Formula, Space group, System, Functional, Result
CaLaIn2, "Fm-3m, cubic", -, r2SCAN meta-GGA, Fermi-level DOS projected onto Ca 3d orbitals (per eV per Ca atom) 0.43; Fermi-level DOS projected onto La 5d orbitals (per eV per La atom) 0.70; Fermi-level DOS projected onto La 4f orbitals (per eV per La atom) 0.15; Fermi-level DOS projected onto In 5s orbitals (per eV per In atom) 0.044; Fermi-level DOS projected onto In 5p orbitals (per eV per In atom) 0.47
MgZnHg2Te4, "I-42m, tetragonal", +2% (001) biaxial strain, MACE-MPA-0 (machine-learned potential), E_strained − E_unstrained 3.465 meV/atom; mean in-plane stress (negative in compression) 0.793 GPa
B2 YIr(111) slab, -, "outermost layer Y, subsurface Ir", r2SCAN meta-GGA, E_vac − EF 2.58 eV
Mn2O3F, "C2, monoclinic", -, r²SCAN+U, "ωp 0.79 eV; RMS Fermi velocity 1.73 ×10⁵ m/s; bulk resistivity × electron mean free path 157 ×10⁻¹⁶ Ω m²; ħω_p,min 0.61 eV; ωp,max 0.98 eV; product of bulk resistivity and mean free path (ρ0λ) along the optimal axis 93.7 ×10⁻¹⁶ Ω m²"